a-Ga14Ge11S75
functional: r2SCAN+rVV10
remark: a learned potential made the glass
density: 2.67 g/cm³

Li3ScNi2 (P6/mmm)
functional: r²SCAN
density: 3.59 g/cm³
energy above competing phases: 276 meV/atom
cohesive energy: 2.98 eV/atom
states at Fermi level: 0.48 per eV per atom

a-Si0.78Zr0.22O0.563N0.958
functional: r2SCAN+rVV10
remark: a learned potential made the glass
density: 3.502 g/cm³
Young's modulus: 161.919 GPa
mean coordination of the cations: 4.379
mean bond length: 1.840 Å
formation energy: -1.825 eV/atom

orthorhombic TaZr2Hf3C4N2 (Pmma)
functional: PBEsol
density: 11.39 g/cm³
energy above competing phases: 12 meV/atom
states at Fermi level: 0.25 per eV per atom

cubic ZnCu3O4 (Fm-3m)
functional: r²SCAN
density: 5.78 g/cm³
energy above competing phases: 278 meV/atom
cohesive energy: 3.77 eV/atom
states at Fermi level: 0.15 per eV per atom

amorphous 37.9Ga2O3·62.1ZnO
functional: r2SCAN+rVV10
remark: a learned potential made the glass
density: 5.335 g/cm³
Young's modulus: 101.256 GPa
mean coordination of the cations: 4.378
mean bond length: 1.928 Å
formation energy: -1.826 eV/atom

tetragonal TaTiSe (P4/nmm)
functional: r2SCAN+rVV10
density: 9.21 g/cm³
energy above competing phases: 20 meV/atom
cohesive energy: 6.18 eV/atom
states at Fermi level: 0.55 per eV per atom

monoclinic Ag2Ba4O7 (P21/c)
functional: r2SCAN+U
density: 6.49 g/cm³
energy above competing phases: -8 meV/atom

Ag2In6Ga2As7Te3 (C2)
functional: r²SCAN
density: 5.66 g/cm³
energy above competing phases: 55 meV/atom
cohesive energy: 2.96 eV/atom
states at Fermi level: 0.17 per eV per atom

triclinic VBa3O6 (P-1)
functional: r²SCAN
density: 5.47 g/cm³
energy above competing phases: 263 meV/atom
cohesive energy: 5.43 eV/atom
states at Fermi level: 0.21 per eV per atom

Ti4Mn4Al (R-3)
functional: r²SCAN
density: 5.52 g/cm³
cohesive energy: 4.10 eV/atom
states at Fermi level: 0.87 per eV per atom

Y5InGe2 (I4/mcm)
functional: r²SCAN
density: 5.48 g/cm³

SbSe2 (C2/m)
functional: rev-vdW-DF2
density: 5.70 g/cm³
energy above competing phases: 2 meV/atom

orthorhombic NiNdGe2 (Cmcm)
functional: r²SCAN
density: 7.80 g/cm³
energy above competing phases: -34 meV/atom
states at Fermi level: 0.42 per eV per atom

hexagonal Al3Hf7B20 (P-6m2)
functional: r²SCAN
density: 8.86 g/cm³
energy above competing phases: 52 meV/atom
cohesive energy: 6.69 eV/atom
states at Fermi level: 0.14 per eV per atom

a-Ge15As20Te20Se45
functional: r2SCAN+rVV10
remark: a learned potential made the glass
density: 4.62 g/cm³